Simulation summary

| crystal | symmetry | method | bulk modulus [GPa] |
|---|---|---|---|
| Sr3LaMn2O8 | Amm2, no. 38 | r2SCAN+U | 141 |